Simulation summary

When rhombohedral NaRuF₆ (R3̄, no. 148) is calculated with HSE06 (remark: doubtful: it relaxed to a cell whose proportions differ from the given one's by over 8%), the largest on-site spin moment is 1.895 μB.

We ran r2SCAN with HSE06 band edges on Rh_Ta in tetragonal Sr₂RhTaO₆ (I4/m, no. 87) (remark: further charges may be stable) and found that its (1-/2-) charge transition level above the VBM is 1.67 eV and its (1-/2-) charge transition level below the CBM is 1.35 eV.

We ran r2SCAN+U on CoMnO3 (R-3) (at 300 K) and found that its median heat-carrier MFP is 66 nm, its median group velocity of heat-carrying phonons is 3.9 km/s and its thermal-conductivity-weighted median phonon lifetime is 15 ps.

When triclinic Er₆IrI₁₀ (P1̄, no. 2) is calculated with r2SCAN+rVV10 (remark: 4f moments left out; the magnetic order is undecided), the net spin moment is 0.06 μB/atom.

We ran r²SCAN on rhombohedral Eu₆TeO₁₂ (R3̄, no. 148) and found that its theoretical derivative of the smallest direct gap with respect to ln V is 0.07 eV, its volume dependence of the magnetic moment, ∂ln m/∂ln V is 0.13 and its bulk modulus of elasticity is 139 GPa.

We ran HSE06 on monoclinic Cu₂GaAlSe₂S₂ (C2, no. 5) and found that its ε∞ is 6.46, its RI is 2.54, its birefringence is 0.012, its below-gap reflectance is 0.190 and its αe is 24.7 Å³ per formula unit.

We ran r2SCAN shifted to the HSE06 gap on hexagonal LiBa₃Ir₂O₉ (P6₃/mmc, no. 194) and found that its theoretical absorption threshold measured from the band-gap energy is 0.18 eV, its direct absorption edge (α = 10 μm⁻¹) is 0.57 eV and its ideal solar cell efficiency for a 0.5 μm thick absorber with direct absorption only is 5.1 %.

When orthorhombic Fe₂OBr₂ (Fddd, no. 70) is calculated with r2SCAN+U, the spacing between the uppermost valence band and the next one of like spin is 0.00 eV.

We ran r²SCAN on tetragonal Mg₅Rh₄In (P4/mmm, no. 123) and found that its hyperbolic window width is 0.00 eV and its average interband contribution to Im(ε) in the 800–2500 nm range is 35.

We ran r²SCAN on tetragonal Ca₂Pt₃Al₄Si (P4̄m2, no. 115) and found that its imaginary part of the interband dielectric function at 0.5 eV is 86, its imaginary part of the interband dielectric function at 0.75 eV is 43, its imaginary part of the interband dielectric function at 1 eV is 35, its imaginary part of the interband dielectric function at 1.25 eV is 26, its imaginary part of the interband dielectric function at 1.5 eV is 17 and its imaginary part of the interband dielectric function at 2 eV is 21.

We ran r2SCAN+rVV10 shifted to the HSE06 gap on FrFeTe2 (Immm) and found that its index of refraction along a at a wavelength of 589 nm is 4.34, its refractive index along the b axis at 589 nm is 3.14 and its refractive index along the c axis at 589 nm is 3.24.

We ran r2SCAN+U on AlWO4 (Cmmm) and found that its Al-projected mean phonon frequency is 394 cm⁻¹, its W-projected mean phonon frequency is 174 cm⁻¹ and its O-projected mean phonon frequency is 503 cm⁻¹.

We ran HSE06 on triclinic C₂₀H₂₄As₂Cl₂O₄S₄ (P1̄, no. 2) and found that its theoretical band gap Eg is 3.26 eV.

When trigonal Pb₂Be₄S₃Se₃ (P3m1, no. 156) is calculated with HSE06, the density of states within about 0.4 eV of the Fermi energy is 0.146 states/eV per atom.

We ran r2SCAN with HSE06 band edges on Liᵢ in cubic ScF₃ (Pm3̄m, no. 221) (remark: further charges may be stable) and found that its E_ZPL (hole capture, initial charge 0) is 6.80 eV, its relaxation energy for hole capture in charge state 0 is 1.54 eV, its ⟨ħω⟩ (h⁺ capture, initial q = 0) is 70 meV, its ΔEb (classical, nonradiative hole capture, q = 0) is 4.50 eV, its emission maximum assuming radiative hole capture by a center of charge 0 is 5.26 eV and its emission bandwidth at room temperature for hole capture by a center of charge 0 is 0.83 eV.

When orthorhombic BiTa₂O₆F (Imma, no. 74) is calculated with r²SCAN, the B/G ratio is 1.61, the longitudinal sound velocity is 5.76 km/s, the sound velocity vT (shear mode) is 3.36 km/s, the mean acoustic wave velocity is 3.73 km/s, the Debye temp. is 457 K and the minimum lattice thermal conductivity κ_min is 1.2 W/m-K.

We ran LDA on monoclinic Sr₂ZnPBi (P2₁/m, no. 11) and found that its theoretical band gap Eg is 0.23 eV.

When LaSnGe (Cmcm) is calculated with r²SCAN, the 11 component of the elastic stiffness tensor in Voigt notation is 92.5 GPa, the 12 component of the elastic stiffness tensor in Voigt notation is 45.3 GPa, the 13 component of the elastic stiffness tensor in Voigt notation is 35.0 GPa, the 22 component of the elastic stiffness tensor in Voigt notation is 68.8 GPa, the 23 component of the elastic stiffness tensor in Voigt notation is 45.2 GPa and the 33 component of the elastic stiffness tensor in Voigt notation is 104 GPa.

When tetragonal La₂IrPdC (P4/mmm, no. 123) is calculated with r²SCAN, the theoretical band gap Eg is 0.00 eV.

We ran r²SCAN on monoclinic PdTi₆S₁₂ (C2/m, no. 12) and found that its unscreened free-electron (Drude) plasma energy is 1.48 eV, its smallest principal Drude plasma energy ħω_p is 1.16 eV, its lowest plasmon frequency is 20.71 eV, its opaque-surface solar absorptance α_sol is 61 %, its visible transmittance T_vis at a film thickness of 10 nm is 36 % and its hyperbolic window width is 0.00 eV.

We ran r²SCAN on tetragonal Ra₂Fe₂OSe₂F₂ (I4/mmm, no. 139) and found that its minimum iron–oxygen bond distance d_min is 2.11 angstrom, its minimum radium–fluorine bond distance d_min is 2.70 angstrom and its minimum iron–selenium bond distance d_min is 2.73 angstrom.

When triclinic C₁₁H₁₀ClN₃O (P1̄, no. 2) is calculated with r2SCAN+rVV10, the hole effective mass along a direction 20° from [11̄1] is 14 m_0 and the hole effective mass along a direction 18° from [110] is 36 m_0.

When orthorhombic BaO₃ (Aea2, no. 41) is calculated with r²SCAN, the atomic volume is 16.8 Å^3/atom.

When orthorhombic CaCuIn₂ (Cmcm, no. 63) is calculated with r²SCAN, the G-modulus is 36 GPa and the tensile modulus is 90 GPa.

When Pr3OsO7 (Cmcm) is calculated with r²SCAN, the minimum osmium–oxygen bond distance d_min is 1.97 angstrom and the minimum praseodymium–oxygen bond distance d_min is 2.31 angstrom.

When hexagonal Ti₂Sn (P6₃/mmc, no. 194) ((101̄0) plane strained biaxially by +2.4%, remaining dimensions unchanged) is calculated with PET-OMat-S (machine-learned potential), the ΔE vs. the undeformed cell is 15.62 meV atom⁻¹ and the ⟨σ∥⟩ (tension positive) is 5.337 GPa.

We ran r2SCAN+rVV10 on Bi (0001) deposited on fluorite-structured CoSi₂ (110) and found that its W_sep is 1.11 J/m2, its work of adhesion (capped at twice the metal surface energy) is 0.62 J/m2, its wetting angle is 0 degrees and its separation between the metal and substrate slabs is 2.36 angstrom.

When α-LiAlH4 (P21/c) is calculated with r²SCAN, the B/G ratio is 1.43, the longitudinal sound velocity is 5.57 km/s, the sound velocity vT (shear mode) is 3.35 km/s, the mean acoustic wave velocity is 3.71 km/s, the Debye temp. is 493 K and the minimum lattice thermal conductivity κ_min is 1.4 W/m-K.

We ran revPBE on monoclinic Na₂IrO₃ (C2/m, no. 12) (remark: without LO-TO splitting) and found that its ω_max(Γ) is 532 cm⁻¹.

When rhombohedral Y₂(CN₂)₃ (R3̄c, no. 167) is calculated with r2SCAN with HSE06 band edges, the Fermi-level limit for hole doping measured upward from the top of the valence band is 2.13 eV and the n-type doping limit below the CBM is 0.61 eV.

When CaTi2N3 (Immm) is calculated with r²SCAN, the bulk modulus K is 180 GPa.

When PbZr(PO4)2 (C2/m) is calculated with r²SCAN, the electron DOS mass mde is 3.4 m_0, the effective density of states in the conduction band at room temperature is 1.6e+20 cm^-3, the energy of the next conduction band above the lowest one is 0.29 eV, the effective mass of a hole (m*h) is 2.9 m_0, the mh* (DOS) is 5.2 m_0 and the 300 K effective density of valence-band states NV is 3e+20 cm^-3.